Simulation summary

Q: What does r2SCAN+rVV10 give for KSr2ThCu3Zn (P3m1)?
A: The formation energy is -0.09 eV per atom.

Q: What does r2SCAN+rVV10 give for orthorhombic MgGeN2?
A: The formation energy is -0.79 eV per atom.

Q: What does HSE06 give for CaLaSe2 (P4/mmm)?
A: The formation energy is -2.16 eV per atom.

Task: estimate the PET-OMat-S (machine-learned potential) result for Au2HgSnTeSe3 (Cm).
Answer: formation energy -0.14 eV per atom

Q: What does r2SCAN+rVV10 give for C15H16N2O (Cc)?
A: The formation energy is -0.13 eV per atom.

Q: What does r2SCAN give for SrRhCd2 (Cmcm)?
A: The formation energy is -0.35 eV per atom.

Q: What does RPA@r2SCAN give for Zr4GaCdC2 (P-6m2)?
A: The formation energy is -0.72 eV per atom.

Task: estimate the r2SCAN result for Ba3SrAl8 (Pmm2).
Answer: formation energy -0.29 eV per atom

Q: What does r2SCAN+rVV10 give for Sb5Se5S2 (C2/m)?
A: The formation energy is -0.20 eV per atom.

Task: estimate the r2SCAN+rVV10 result for Cd5Te4Se (P3m1).
Answer: formation energy -0.55 eV per atom

Task: estimate the r2SCAN+rVV10 result for In2BiSe (P-3m1).
Answer: formation energy -0.25 eV per atom

Q: What does r2SCAN give for ScMgRuPd (P4mm)?
A: The formation energy is -0.57 eV per atom.

Task: estimate the r2SCAN result for Sc3GaS6 (Cmc2_1).
Answer: formation energy -1.78 eV per atom

Task: estimate the r2SCAN result for BiInSnO6 (P4_2nm).
Answer: formation energy -1.49 eV per atom

Task: estimate the r2SCAN result for BaMnNiP2 (I-4m2).
Answer: formation energy -0.93 eV per atom

Task: estimate the r2SCAN result for Sr2ZnGa3Al4 (P-4m2).
Answer: formation energy -0.40 eV per atom